Computed values

We ran MACE-MPA-0+D3(BJ) (machine-learned potential) on GaAl4PSb4 (R3m, no. 160) and found that its volume of the unit cell (hexagonal axes, 30 atoms) is 805.8 Å³ and its volume per atom is 26.86 Å³.

We ran BEEF-vdW on HfTiSe2Te2 (P-3m1, no. 164) and found that its conventional cell volume is 163.7 Å³ and its number of formula units Z is 1.

We ran optB86b-vdW+U on BaMnAlIn2 (P4/mmm, no. 123) and found that its conventional cell volume (Z = 1) is 123.4 Å³.

When HfZr4TaN6 (P3m1, no. 156) is calculated with PET-MAD-S 1.6 (machine-learned potential), the conventional cell volume is 140.1 Å³ and the number of formula units Z is 1.

When KCuCl2F (I4/mcm, no. 140) is calculated with DFT-r2SCAN, the unit cell volume is 402.8 Å³ and the number of formula units Z is 4.

We ran PET-OMat-S (machine-learned potential) on TaNb (Pmm2, no. 25) and found that its unit cell volume is 146.3 Å³ and its number of atoms in the cell is 8.

We ran MACE-MPA-0 (machine-learned potential) on SrPbHf2O6 (Imm2, no. 44) and found that its unit cell volume is 282.1 Å³, its number of formula units Z is 2 and its volume per atom is 14.10 Å³.

When In4PAsSb2 (I-42m) is calculated with DFT-PBEsol, the unit-cell volume (32 atoms) is 977.4 Å³.

We ran r2SCAN+rVV10 on BiInSe2 (R-3m) and found that its unit cell volume (hexagonal axes) is 336.6 Å³ and its number of formula units Z is 3.

When V11Mn (Immm, no. 71) is calculated with DFT-r2SCAN, the unit cell volume (Z = 2) is 310.8 Å³ and the volume per atom is 12.95 Å³.

When Tl7O2F3 (R3m, no. 160) is calculated with HSE06+D3, the cell volume (hexagonal axes) is 815.4 Å³, the number of formula units Z is 3 and the volume per atom is 22.65 Å³.

When InAlSe2 (C2/m, no. 12) is calculated with DFT-PBEsol, the volume of the unit cell is 451.6 Å³ and the number of formula units Z is 4.

We ran DFT-PBEsol on Hf2Ta2CN2 (Imm2) and found that its unit cell volume (14 atoms) is 175.2 Å³.

When La3Tl2 (Immm, no. 71) is calculated with DFT-PBEsol, the unit cell volume (10 atoms) is 313.5 Å³ and the volume per atom is 31.35 Å³.

We ran DFT-PBEsol on Nb2BiS6 (C2/m, no. 12) and found that its unit cell volume (18 atoms) is 407.5 Å³.

We ran PET-OMAD-S (machine-learned potential) on SbBN2 (P3m1, no. 156) and found that its unit cell volume is 42.49 Å³ and its number of formula units Z is 1.